With r2SCAN meta-GGA, we obtain for hexagonal ScCuGa (P63/mmc, #194) a mean Sc Bader volume of 11.3 Å^3, a mean Cu Bader volume of 17.9 Å^3 and a mean Ga Bader volume of 19.9 Å^3.
Calculations on monoclinic GaPaI6 (C2/m, #12) with r2SCAN+rVV10 yield a mean Ga Bader volume of 22.6 Å^3, a mean Pa Bader volume of 21.0 Å^3 and a mean I Bader volume of 49.2 Å^3.
Calculations on hexagonal MnAu3 (P63/mmc, #194) with r2SCAN meta-GGA yield a mean Mn Bader volume of 11.1 Å^3 and a mean Au Bader volume of 19.0 Å^3.
With r2SCAN+rVV10, we obtain for triclinic C22H16O (P-1, #2) a mean C Bader volume of 10.5 Å^3, a mean H Bader volume of 6.5 Å^3 and a mean O Bader volume of 17.2 Å^3.
Calculations on orthorhombic YNiAl (Pbcm, #57) with r2SCAN meta-GGA yield a mean Y Bader volume of 16.4 Å^3, a mean Ni Bader volume of 24.0 Å^3 and a mean Al Bader volume of 14.2 Å^3.
With r2SCAN+U, we obtain for Ce(OH)2Cl (P21/m) a mean Ce Bader volume of 17.6 Å^3, a mean O Bader volume of 13.8 Å^3, a mean H Bader volume of 2.6 Å^3 and a mean Cl Bader volume of 28.3 Å^3.
With r2SCAN meta-GGA, we obtain for orthorhombic Sc7Ir2S2 (Imm2, #44) a mean Sc Bader volume of 12.7 Å^3, a mean Ir Bader volume of 36.0 Å^3 and a mean S Bader volume of 26.1 Å^3.
With r2SCAN meta-GGA, we obtain for orthorhombic Hf2ZrNiCu2Ga3 (Amm2, #38) a mean Hf Bader volume of 14.5 Å^3, a mean Zr Bader volume of 14.3 Å^3, a mean Ni Bader volume of 15.1 Å^3, a mean Cu Bader volume of 17.1 Å^3 and a mean Ga Bader volume of 16.2 Å^3.